Calculated properties

Task: estimate the r2SCAN result for UPuRuPd (F-43m, cubic).
Answer: states at the Fermi level per eV per atom of its element (U 6d) 0.10, states at the Fermi level per eV per atom of its element (U 5f) 0.51, states at the Fermi level per eV per atom of its element (Pu 6d) 0.12, states at the Fermi level per eV per atom of its element (Pu 5f) 0.70, states at the Fermi level per eV per atom of its element (Ru 4d) 0.26 and states at the Fermi level per eV per atom of its element (Pd 4d) 0.053